Calculated properties

r2SCAN predicts that ordered HgS0.25Se0.5Te0.25 (P4/mmm, No. 123) has a unit cell volume of 196.4 Å³, a number of atoms in the cell of 8 and a volume per atom of 24.55 Å³.

PBEsol predicts that ZrVAs (Fmmm, No. 69) has a unit cell volume of 389.0 Å³ and a number of formula units Z of 8.

r2SCAN predicts that Ni2Pd2Pt5 (C2/m, No. 12) has a unit cell volume (Z = 2) of 258.8 Å³ and a volume per atom of 14.38 Å³.

BLYP gives Ca2Pt2Al (Immm, No. 71) a unit cell volume (Z = 2) of 224.4 Å³.

PBEsol+D3 gives Li2AgSb (Cmcm, No. 63) a unit cell volume of 300.5 Å³ and a number of formula units Z of 4.

PET-OMat-S (machine-learned potential) gives HfNb3O8 (C222, No. 21) a unit cell volume (Z = 2) of 312.2 Å³ and a volume per atom of 13.01 Å³.

r2SCAN+U gives Li2GaVO4 (P-1, No. 2) a unit cell volume of 214.6 Å³ and a number of atoms in the cell of 24.

PBEsol predicts that MoRe3 (P-6m2, No. 187) has a unit cell volume (4 atoms) of 59.20 Å³.

r2SCAN predicts that TaCoGa2 (P4/mmm, No. 123) has a unit cell volume (4 atoms) of 55.64 Å³.

PBEsol gives Cs4Au7Sn2 (R-3m, No. 166) a unit cell volume (hexagonal axes) of 1193 Å³ and a number of atoms in the cell of 39.

r2SCAN predicts that CeCmO4 (P4/nmm, No. 129) has a unit cell volume (12 atoms) of 159.7 Å³.

r2SCAN+rVV10 predicts that Sb3TeSe3 (I-43m, No. 217) has a unit cell volume (56 atoms) of 1635 Å³.

PBE predicts that lacunar spinel GaV4Se8 (R3m, No. 160) has a unit cell volume (hexagonal axes) of 798.3 Å³ and a number of formula units Z of 3.

MACE-MPA-0 (machine-learned potential) predicts that Sc3AuIn2 (P4/mmm) has a unit cell volume (Z = 1) of 130.8 Å³.

r2SCAN gives KMo3S3 (P6_3/m, No. 176) a unit cell volume (14 atoms) of 300.3 Å³.

PET-MAD-S 1.6+D3(BJ) (machine-learned potential) predicts that In8Se7S (P3m1, No. 156) has a unit cell volume of 462.3 Å³, a number of formula units Z of 1 and a volume per atom of 28.89 Å³.

AM05 gives A15 V3Ir (Pm-3n) a unit cell volume (Z = 2) of 105.4 Å³.

PBE predicts that Ca2Ag3Ga3 (Pm) has a unit cell volume (8 atoms) of 172.0 Å³.

HSE06 gives PrCd3P3 (P6_3/mmc, No. 194) a unit cell volume (14 atoms) of 338.1 Å³.

r2SCAN gives Ni2Rh2Pt (I4/mmm, No. 139) a unit cell volume of 129.5 Å³ and a number of atoms in the cell of 10.

PET-OMAD-S (machine-learned potential) predicts that Si (Ia-3, No. 206) has a unit cell volume of 287.4 Å³, a number of atoms in the cell of 16 and a volume per atom of 17.96 Å³.

PET-MAD-S 1.6 (machine-learned potential) gives TiSi4C5 (I-4m2, No. 119) a unit cell volume (20 atoms) of 217.6 Å³.

r2SCAN predicts that LiIrSn4 (I4/mcm, No. 140) has a unit cell volume of 499.9 Å³, a number of formula units Z of 4 and a volume per atom of 20.83 Å³.

EAM (force field) predicts that Ag4Cu5Al3 (P3m1, No. 156) has a unit cell volume (Z = 1) of 181.4 Å³.

MACE-MPA-0 (machine-learned potential) predicts that Hf6PdRhCo2Cu2Al6 (P-6, No. 174) has a unit cell volume (Z = 1) of 293.6 Å³.

r2SCAN+rVV10 gives LaI (R-3m, No. 166) a unit cell volume (hexagonal axes, Z = 3) of 199.0 Å³.

HSE06 predicts that Ti3C2Si (P6_3/mmc, No. 194) has a unit cell volume of 141.8 Å³ and a number of formula units Z of 2.

PBE gives Pr2Te4O11 (C2/c, No. 15) a unit cell volume of 1112 Å³ and a number of atoms in the cell of 68.

HSE06 predicts that Mg4P2Te (R3m, No. 160) has a unit cell volume (hexagonal axes, Z = 3) of 488.5 Å³ and a volume per atom of 23.26 Å³.

PBEsol predicts that ScZrTaV (Pmm2, No. 25) has a unit cell volume (Z = 1) of 73.92 Å³.

r2SCAN predicts that Na2MgH4 (Cmce, No. 64) has a unit cell volume of 339.6 Å³, a number of formula units Z of 4 and a volume per atom of 12.13 Å³.

r2SCAN predicts that Ta5Mo3 (P4/mmm, No. 123) has a unit cell volume of 135.7 Å³, a number of formula units Z of 1 and a volume per atom of 16.97 Å³.